Simulation summary

1. gallium molybdenum oxide (Ga2MoO6) (P4_2/mnm): CHGNet 0.3.0 (machine-learned potential) volume of the unit cell 194.0 Å³, number of formula units Z 2
2. Ni-Rh-Al compound NiRhAl3 (P3m1): DFT (PBE) volume of the conventional unit cell (Z = 1) 74.32 Å³, volume per atom 14.86 Å³
3. Co4PtNi (P6/mmm): hybrid DFT (HSE06) volume of the conventional unit cell 72.85 Å³, number of atoms in the cell 6, volume per atom 12.14 Å³
4. rock-salt LaSe: DFT (PBE) cell volume (Z = 4) 227.3 Å³, volume per atom 28.41 Å³
5. Hf2Ti4SiGeO16 (Immm): DFT (PBEsol) cell volume (48 atoms) 499.3 Å³
6. Sr2ZnGa5 (Cmcm): DFT (r2SCAN) volume of the unit cell (Z = 4) 726.1 Å³, volume per atom 22.69 Å³
7. HfSiO4 (Cmmm): DFT (PBEsol) volume of the unit cell (12 atoms) 121.8 Å³, volume per atom 10.15 Å³
8. GeP (Cmc2_1): SevenNet-0+D3(BJ) (machine-learned potential) (remark: doubtful: it relaxed to a cell whose proportions differ from the given one's by over 8%) unit-cell volume (Z = 24) 1000 Å³
9. NpOI (P4/nmm): LDA+U unit cell volume (Z = 2) 142.8 Å³, volume per atom 23.81 Å³
10. vanadium cobalt hydride (V2CoH6) (I4/mmm): DFT (r2SCAN) unit-cell volume 113.0 Å³, number of atoms in the cell 18, volume per atom 6.280 Å³
11. tin silicide (SnSi3) (P-4m2): DFT-LDA unit cell volume (4 atoms) 90.98 Å³
12. Rh-Ni-Cu-Al compound RhNiCu2Al4 (Immm): DFT (r2SCAN) conventional cell volume (Z = 4) 406.4 Å³, volume per atom 12.70 Å³
13. Pb6S5Te (C2/m): MACE-MPA-0 (machine-learned potential) cell volume 687.4 Å³, number of formula units Z 2
14. Pb4SnSe5 (R-3m): PET-OMAD-S (machine-learned potential) cell volume V (hexagonal axes, 30 atoms) 840.6 Å³, volume per atom 28.02 Å³
15. Ga2TiO5 (Cmcm): hybrid DFT (HSE06) volume of the conventional unit cell 353.9 Å³, number of formula units Z 4
16. SrH2PbO2Br2 (Cm): MACE-MPA-0 (machine-learned potential) unit-cell volume (Z = 2) 326.4 Å³, volume per atom 20.40 Å³